{"formula": "Cs2AuH", "sg": "Cmcm", "xc": "r²SCAN+rVV10", "first-order pressure coefficient of the electronic gap [meV/GPa]": -179, "calculated band-gap deformation potential dE_g/d ln V [eV]": 2.25, "calculated V(∂E_g^dir/∂V) [eV]": 2.23, "bulk modulus [GPa]": 12.6}
{"formula": "Mg3ZnO4", "sg": "Pm-3m", "xc": "r2SCAN meta-GGA", "first-order pressure coefficient of the electronic gap [meV/GPa]": 32.8, "calculated band-gap deformation potential dE_g/d ln V [eV]": -5.68, "calculated V(∂E_g^dir/∂V) [eV]": -9.28, "bulk modulus [GPa]": 173}
{"formula": "Hf2Pt2GaBi", "sg": "I-42d", "xc": "r2SCAN meta-GGA", "first-order pressure coefficient of the electronic gap [meV/GPa]": 11.6, "calculated band-gap deformation potential dE_g/d ln V [eV]": -1.65, "calculated V(∂E_g^dir/∂V) [eV]": -1.65, "bulk modulus [GPa]": 142}
{"formula": "KHC4O4F2", "sg": "Pbcm", "xc": "r²SCAN+rVV10", "first-order pressure coefficient of the electronic gap [meV/GPa]": -79.0, "calculated band-gap deformation potential dE_g/d ln V [eV]": 1.94, "calculated V(∂E_g^dir/∂V) [eV]": 1.81, "bulk modulus [GPa]": 24.5}
{"formula": "cubic MnZrF6", "sg": "Fm-3m", "xc": "r²SCAN+U", "first-order pressure coefficient of the electronic gap [meV/GPa]": -96.0, "calculated band-gap deformation potential dE_g/d ln V [eV]": 7.38, "calculated V(∂E_g^dir/∂V) [eV]": 7.29, "logarithmic volume derivative of the magnetic moment": 0.02, "bulk modulus [GPa]": 76.9}
{"formula": "ZnInMoO4", "sg": "Imma", "xc": "r²SCAN+U", "first-order pressure coefficient of the electronic gap [meV/GPa]": 23.9, "calculated band-gap deformation potential dE_g/d ln V [eV]": -3.81, "calculated V(∂E_g^dir/∂V) [eV]": -4.05, "logarithmic volume derivative of the magnetic moment": 0.33, "bulk modulus [GPa]": 160}
{"formula": "C14H14OSe", "sg": "P-1", "xc": "r²SCAN+rVV10", "first-order pressure coefficient of the electronic gap [meV/GPa]": -107, "calculated band-gap deformation potential dE_g/d ln V [eV]": 1.23, "calculated V(∂E_g^dir/∂V) [eV]": 1.03, "bulk modulus [GPa]": 11.6}
{"formula": "Na4Al3Ge3O12I sodalite", "xc": "r2SCAN meta-GGA", "first-order pressure coefficient of the electronic gap [meV/GPa]": 76.4, "calculated band-gap deformation potential dE_g/d ln V [eV]": -4.43, "calculated V(∂E_g^dir/∂V) [eV]": -4.43, "bulk modulus [GPa]": 57.9}
{"formula": "calcium silicon nitride", "sg": "P2_1/c", "xc": "r2SCAN meta-GGA", "first-order pressure coefficient of the electronic gap [meV/GPa]": 22.1, "calculated band-gap deformation potential dE_g/d ln V [eV]": -2.62, "calculated V(∂E_g^dir/∂V) [eV]": -3.05, "bulk modulus [GPa]": 118}
{"formula": "CaRuF6", "sg": "R-3", "xc": "r2SCAN meta-GGA", "first-order pressure coefficient of the electronic gap [meV/GPa]": 0.0, "calculated band-gap deformation potential dE_g/d ln V [eV]": 0.00, "calculated V(∂E_g^dir/∂V) [eV]": 0.09, "logarithmic volume derivative of the magnetic moment": 0.01, "bulk modulus [GPa]": 10.1}
{"formula": "MgCdTe2", "sg": "Amm2", "xc": "r²SCAN+rVV10", "first-order pressure coefficient of the electronic gap [meV/GPa]": 54.6, "calculated band-gap deformation potential dE_g/d ln V [eV]": -1.24, "calculated V(∂E_g^dir/∂V) [eV]": -1.24, "bulk modulus [GPa]": 22.6}
{"formula": "Sr2AgFe2N3", "sg": "C2/c", "xc": "r2SCAN meta-GGA", "first-order pressure coefficient of the electronic gap [meV/GPa]": -13.2, "calculated band-gap deformation potential dE_g/d ln V [eV]": 1.07, "calculated V(∂E_g^dir/∂V) [eV]": 0.78, "logarithmic volume derivative of the magnetic moment": 0.65, "bulk modulus [GPa]": 81.4}
{"formula": "RbWOBr4", "sg": "C2/m", "xc": "r²SCAN+U+rVV10", "first-order pressure coefficient of the electronic gap [meV/GPa]": -110, "calculated band-gap deformation potential dE_g/d ln V [eV]": 1.91, "calculated V(∂E_g^dir/∂V) [eV]": 1.60, "logarithmic volume derivative of the magnetic moment": 0.15, "bulk modulus [GPa]": 17.3}
{"formula": "La6CrGe2Se14", "sg": "P1", "xc": "r²SCAN+rVV10", "first-order pressure coefficient of the electronic gap [meV/GPa]": -18.3, "calculated band-gap deformation potential dE_g/d ln V [eV]": 1.04, "calculated V(∂E_g^dir/∂V) [eV]": 0.66, "logarithmic volume derivative of the magnetic moment": 0.08, "bulk modulus [GPa]": 56.9}
{"formula": "KAu(IO3)4", "sg": "P1", "xc": "r2SCAN meta-GGA", "first-order pressure coefficient of the electronic gap [meV/GPa]": 5.5, "calculated band-gap deformation potential dE_g/d ln V [eV]": -0.10, "calculated V(∂E_g^dir/∂V) [eV]": -0.06, "bulk modulus [GPa]": 18.9}
{"formula": "Sr2IrTaO6", "sg": "Fm-3m", "xc": "r2SCAN meta-GGA", "first-order pressure coefficient of the electronic gap [meV/GPa]": 24.0, "calculated band-gap deformation potential dE_g/d ln V [eV]": -4.73, "calculated V(∂E_g^dir/∂V) [eV]": -4.79, "bulk modulus [GPa]": 197}